Simulation summary

| Formula | Symmetry | Method | Result |
|---|---|---|---|
| alpha-phosphorus(V) nitride | C2/c | DFT-r2SCAN | electron Frohlich coupling 2.11; electron polaron binding 202 meV; hole Frohlich coupling 1.91; hole polaron binding 185 meV; hole polaron mass 1.5 m_e; mean longitudinal polar phonon 96 meV |
| Na2S4O6·2H2O | C2 | DFT-r2SCAN | electron Frohlich coupling 6.37; mean longitudinal polar phonon 47 meV |
| La2SF4 | P42/mnm | DFT-r2SCAN | electron Frohlich coupling 5.07; electron polaron binding 252 meV; hole Frohlich coupling 5.70; mean longitudinal polar phonon 46 meV |
| ordered HfSe1.5S1.5 | Pm | r2SCAN+rVV10 and r2SCAN | electron Frohlich coupling 0.711; electron polaron binding 19 meV; electron polaron mass 0.59 m_e; hole Frohlich coupling 0.561; hole polaron binding 15 meV; hole polaron mass 0.54 m_e |
| ordered Mg0.5Zn0.5Te | Cm | r2SCAN+rVV10 and r2SCAN | electron Frohlich coupling 0.424; electron polaron binding 12 meV; electron polaron mass 0.19 m_e; hole Frohlich coupling 0.874; hole polaron binding 26 meV; mean longitudinal polar phonon 29 meV |
| Er2Ti2O7 (erbium dititanate) | Fd-3m | DFT-r2SCAN | electron Frohlich coupling 2.62; electron polaron binding 215 meV; electron polaron mass 2.0 m_e; mean longitudinal polar phonon 79 meV |
| Sr2SnS4 | Ama2 | r2SCAN+rVV10 and r2SCAN | electron Frohlich coupling 1.81; electron polaron binding 52 meV; electron polaron mass 0.67 m_e; mean longitudinal polar phonon 28 meV |
| RbB3O5 (rubidium triborate) | P212121 | DFT-r2SCAN | electron Frohlich coupling 3.60; electron polaron binding 185 meV; electron polaron mass 1.3 m_e; mean longitudinal polar phonon 48 meV |
| Ca2Al2O5 (C2A) | Ima2 | DFT-r2SCAN | electron Frohlich coupling 2.16; electron polaron binding 167 meV; electron polaron mass 0.75 m_e; hole Frohlich coupling 4.16; hole polaron binding 335 meV; mean longitudinal polar phonon 75 meV |
| LiCaMgSiN3 | C2/m | DFT-r2SCAN | electron Frohlich coupling 2.59; electron polaron binding 187 meV; hole Frohlich coupling 2.48; hole polaron binding 177 meV; hole polaron mass 2.2 m_e; mean longitudinal polar phonon 69 meV |
| K2NaAlF6 (dipotassium sodium aluminum hexafluoride) | Fm-3m | DFT-r2SCAN | electron Frohlich coupling 4.68; electron polaron binding 219 meV; electron polaron mass 1.8 m_e; hole Frohlich coupling 14.7; mean longitudinal polar phonon 44 meV |
| ZnTeO4 | Pbcn | DFT-r2SCAN | electron Frohlich coupling 1.45; electron polaron binding 92 meV; electron polaron mass 0.49 m_e; hole Frohlich coupling 3.25; hole polaron binding 208 meV; mean longitudinal polar phonon 63 meV |